Calculated properties

With HSEsol, we obtain for CsAgTe (space group Cmcm, no. 63) a magnetic moment of 0.00 μB per formula unit.

With r2SCAN+U, we obtain for Li16Fe8CrB7O32 (space group P1, no. 1) a net magnetic moment of 0.00 μB/formula unit.

With DFT-r2SCAN, we obtain for Dy3Au3Sb4 (space group I-43d, no. 220) (remark: 4f moments left out) a total spin moment of 0.00 μB/formula unit.

With DFT-PBEsol, we obtain for TaCrAlC (space group P-6m2, no. 187) a magnetic moment of 0.23 μB per formula unit.

Calculations on Mn5O8 (space group R-3m, no. 166) with r2SCAN+U yield a magnetic moment of 9.00 μB per formula unit.

With vdW-DF2, we obtain for Pt2PdFe9 (space group P4/mmm, no. 123) (remark: another spin order may be lower) a magnetic moment of 22.62 μB/formula unit.

Calculations on NdAu6Si2 (space group P4/mmm, no. 123) with DFT-r2SCAN (remark: 4f moments left out) yield a total magnetic moment per formula unit of 0.00 μB.

Calculations on Sc4In2O9 (space group P-3c1, no. 165) with DFT-r2SCAN yield a magnetic moment of 0.00 μB per formula unit.

Calculations on Li3Sc2PaS6 (space group C2/m, no. 12) with DFT-r2SCAN yield a magnetic moment of 0.00 μB per formula unit.

With DFT-r2SCAN, we obtain for HgAl2GeAs4 (space group I-42m) a net moment per formula unit of 0.00 μB.

Calculations on UAuSb2 (space group P4/nmm, no. 129) with r2SCAN+SOC yield a net magnetic moment of 0.00 μB per formula unit.

Calculations on Li2Sm2CS2 (space group R-3m, no. 166) with DFT-PBE (remark: 4f moments left out) yield a magnetic moment of 0.00 μB per formula unit.